Simulation summary

orthorhombic Ir2Rh3V3 [#71] was studied in DFT (r2SCAN), where its avg. Im ε_inter for λ from 800 to 2500 nm equals 58.
orthorhombic Ge2PdTb [#71] was studied in DFT (r2SCAN), where its avg. Im ε_inter for λ from 800 to 2500 nm equals 28.
hexagonal Bi3CuTi5 [#193] was studied in DFT (r2SCAN), where its avg. Im ε_inter for λ from 800 to 2500 nm equals 35.
hexagonal Au3Ga6Y2 [#189] was studied in DFT (r2SCAN), where its avg. Im ε_inter for λ from 800 to 2500 nm equals 37.
Within r2SCAN+rVV10, trigonal Ba2Se [#164] is found to have an avg. Im ε_inter for λ from 800 to 2500 nm of 7.9.
Zr3Bi2Te [Cmcm] was studied in DFT (r2SCAN), where its avg. Im ε_inter for λ from 800 to 2500 nm equals 29.
Ni2AlSi [P63/mmc] was studied in DFT (r2SCAN), where its avg. Im ε_inter for λ from 800 to 2500 nm equals 10.
orthorhombic Ag3Zn2 [#71] was studied in DFT (r2SCAN), where its avg. Im ε_inter for λ from 800 to 2500 nm equals 19.
Within DFT (r2SCAN), trigonal Pt2Se3Sn [#164] is found to have an avg. Im ε_inter for λ from 800 to 2500 nm of 32.
Within DFT (r2SCAN), tetragonal NiRh2Zn [#119] is found to have an avg. Im ε_inter for λ from 800 to 2500 nm of 66.
Within DFT (r2SCAN), rhombohedral Ba3Rh7Si2 [#166] is found to have an avg. Im ε_inter for λ from 800 to 2500 nm of 45.
Within DFT (r2SCAN), trigonal Rh2S3Sn [#164] is found to have an avg. Im ε_inter for λ from 800 to 2500 nm of 30.
Ca3Ir2Ge4 [C2/m] was studied in DFT (r2SCAN), where its avg. Im ε_inter for λ from 800 to 2500 nm equals 25.
trigonal C2Zr3 [#164] was studied in DFT (r2SCAN), where its avg. Im ε_inter for λ from 800 to 2500 nm equals 31.
Within DFT (r2SCAN), Ta5GaSn2 [I4/mcm] is found to have an avg. Im ε_inter for λ from 800 to 2500 nm of 33.
IrPtGe6S2 [P-1] was studied in DFT (r2SCAN), where its avg. Im ε_inter for λ from 800 to 2500 nm equals 14.
monoclinic GaI5Y4 [#12] was studied in r2SCAN+rVV10, where its avg. Im ε_inter for λ from 800 to 2500 nm equals 2.8.
Within DFT (r2SCAN), trigonal Mg3Ni4Sn2 [#164] is found to have an avg. Im ε_inter for λ from 800 to 2500 nm of 19.
tetragonal BCaPd2Pt [#99] was studied in DFT (r2SCAN), where its avg. Im ε_inter for λ from 800 to 2500 nm equals 23.
monoclinic Ba2Ga3Si2 [#12] was studied in DFT (r2SCAN), where its avg. Im ε_inter for λ from 800 to 2500 nm equals 18.
Within DFT (r2SCAN), monoclinic Ag3Au8In [#10] is found to have an avg. Im ε_inter for λ from 800 to 2500 nm of 23.
Within DFT (r2SCAN), W2Fe3Co [P63/mmc] is found to have an avg. Im ε_inter for λ from 800 to 2500 nm of 53.
Within DFT (r2SCAN), orthorhombic GaNi2Ta2 [#65] is found to have an avg. Im ε_inter for λ from 800 to 2500 nm of 35.
Within DFT (r2SCAN), monoclinic Al7Mo2Zn2 [#12] is found to have an avg. Im ε_inter for λ from 800 to 2500 nm of 16.
hexagonal Mg6RhSb2 [#189] was studied in DFT (r2SCAN), where its avg. Im ε_inter for λ from 800 to 2500 nm equals 22.
YNi4P3 [P4/mmm] was studied in DFT (r2SCAN), where its avg. Im ε_inter for λ from 800 to 2500 nm equals 19.
tetragonal Ag4Au4Pd [#139] was studied in DFT (r2SCAN), where its avg. Im ε_inter for λ from 800 to 2500 nm equals 29.
Within DFT (r2SCAN), tetragonal CIn2Nb2Ti4 [#139] is found to have an avg. Im ε_inter for λ from 800 to 2500 nm of 31.